formula & space group & method & result \\
\hline
SrPdCuZn & R3m, rhombohedral & r²SCAN & quadrupole coupling size (Pd) 129 MHz; highest NQR line (Pd) 38.7 MHz; field gradient Vzz (Cu) 5.56 ×10²¹ V/m²; field gradient's asymmetry (Cu) 0.00; quadrupole coupling size (Cu) 29.6 MHz; highest NQR line (Cu) 14.8 MHz \\
BaCa2Zn2Ge2 & R-3m, rhombohedral & r²SCAN & quadrupole coupling size (Ca) 1.62 MHz; highest NQR line (Ca) 0.348 MHz; field gradient Vzz (Zn) 3.73 ×10²¹ V/m²; field gradient's asymmetry (Zn) 0.00; quadrupole coupling size (Zn) 11.0 MHz; highest NQR line (Zn) 3.30 MHz \\
CuSbSe2 & R3m & r2SCAN+rVV10 & quadrupole coupling size (Sb) 0.563 MHz; highest NQR line (Sb) 0.169 MHz \\
HfZrGe & P-62m, hexagonal & r²SCAN & quadrupole coupling size (Zr) 13.8 MHz; highest NQR line (Zr) 3.69 MHz \\
MgAu2Zn4 & P42/mnm & r²SCAN & quadrupole coupling size (Zn) 13.5 MHz; highest NQR line (Zn) 3.95 MHz \\
Mg2VCl6 & C2/m, monoclinic & r2SCAN+U+rVV10 & quadrupole coupling size (V) 0.293 MHz; highest NQR line (V) 0.063 MHz \\
RbH2AsO4 & Fdd2, orthorhombic & r²SCAN & quadrupole coupling size (H) 0.135 MHz; highest NQR line (H) 0.106 MHz; field gradient Vzz (As) -9.54 ×10²¹ V/m²; field gradient's asymmetry (As) 0.57; quadrupole coupling size (As) 71.7 MHz; highest NQR line (As) 37.8 MHz \\
Ba3CaLa2Te6 & C2/m, monoclinic & r2SCAN+rVV10 & quadrupole coupling size (La) 6.03 MHz; highest NQR line (La) 1.29 MHz \\
Zr2PdIn & P4/mmm, tetragonal & r²SCAN & quadrupole coupling size (Pd) 23.3 MHz; highest NQR line (Pd) 6.99 MHz; field gradient Vzz (In) -12.5 ×10²¹ V/m²; field gradient's asymmetry (In) 0.00; quadrupole coupling size (In) 234 MHz; highest NQR line (In) 38.9 MHz \\
LaCuAgZn3 & P-6m2, hexagonal & r²SCAN & quadrupole coupling size (Zn) 9.18 MHz; highest NQR line (Zn) 2.71 MHz \\
CaNi4Cu8 & I4/mmm, tetragonal & r²SCAN & quadrupole coupling size (Ni) 6.04 MHz; highest NQR line (Ni) 3.18 MHz \\
Ca4AsS2Br & I4/mmm & r2SCAN+rVV10 & quadrupole coupling size (S) 0.741 MHz; highest NQR line (S) 0.370 MHz; field gradient Vzz (Br) 1.73 ×10²¹ V/m²; field gradient's asymmetry (Br) 0.00; quadrupole coupling size (Br) 12.9 MHz; highest NQR line (Br) 6.46 MHz \\
LaCuSb2 & P4/nmm, tetragonal & r2SCAN+rVV10 & quadrupole coupling size (Cu) 0.873 MHz; highest NQR line (Cu) 0.437 MHz \\
HfRuGa & P-62m, hexagonal & r²SCAN & quadrupole coupling size (Ga) 20.6 MHz; highest NQR line (Ga) 10.6 MHz \\
CsCuPdF5 & Imma, orthorhombic & r2SCAN+U & quadrupole coupling size (Cu) 163 MHz; highest NQR line (Cu) 81.6 MHz \\
C14H20MnN2O10 & P-1 & r2SCAN+rVV10 & quadrupole coupling size (Mn) 10.9 MHz; highest NQR line (Mn) 2.96 MHz \\